formula  symmetry  functional  abs. cross section per particle volume (small sphere in water, 400–700 nm) [μm²/μm³]  abs. cross section per particle volume (small sphere in water, 700–1350 nm) [μm²/μm³]
Ti4InC2Se  P-6m2  r²SCAN  15  5.6
Cu2Si  Cm  r²SCAN  13  3.7
RhPt3  I4/mmm  r²SCAN  9.3  2.0
RhPt4In  C2/m  r²SCAN  14  3.0
Ca4PdAg  P4/mcc  r²SCAN  60  4.6
LaPd2Al8  C2/m  r²SCAN  12  4.1
LaAl3  P6_3/mmc  r²SCAN  12  3.1
Ca2LaZn  I4/mmm  r²SCAN  42  6.3
La3Pd2Ag9  Immm  r²SCAN  25  5.6
MgIn5  P4/mmm  r²SCAN  3.6  0.96
LaMgZn10  Pmmm  r²SCAN  11  3.6
BaNi3As3  Pm-3n  r²SCAN  39  4.0